amorphous 74SiO₂·15.6Al₂O₃·10.4TiO₂
functional: r²SCAN
remark: a learned potential made the glass
static dielectric constant: 5.083

amorphous 71HfO₂·29Y₂O₃
functional: r²SCAN
remark: a learned potential made the glass
static dielectric constant: 20.130

amorphous Ga25As13Sb7Se55
functional: r²SCAN
remark: a learned potential made the glass
static dielectric constant: 15.784

amorphous 85.1ZnO·14.9Al₂O₃
functional: r²SCAN
remark: a learned potential made the glass
static dielectric constant: 11.524

amorphous 74SiO₂·26SrO
functional: r²SCAN
remark: a learned potential made the glass
static dielectric constant: 6.605

amorphous 50HfO₂·38TiO₂·12ZrO₂
functional: r²SCAN
remark: a learned potential made the glass
static dielectric constant: 23.5

amorphous Al44Zr34Hf22 oxide
functional: r²SCAN
remark: a learned potential made the glass
static dielectric constant: 16.104

amorphous 61.3HfO₂·15.6Al₂O₃·23.1SiO₂
functional: r²SCAN
remark: a learned potential made the glass
static dielectric constant: 12.461

amorphous 45SnO₂·23ZnO·21GeO₂·11SiO₂
functional: r²SCAN
remark: a learned potential made the glass
static dielectric constant: 11.678

amorphous Zr62Hf38 oxide
functional: r²SCAN
remark: a learned potential made the glass
static dielectric constant: 21.655

amorphous 43TiO₂·57TeO₂
functional: r²SCAN
remark: a learned potential made the glass
static dielectric constant: 24.950

amorphous Si68Mg32 oxynitride with 48% N
functional: r²SCAN
remark: a learned potential made the glass
static dielectric constant: 8.572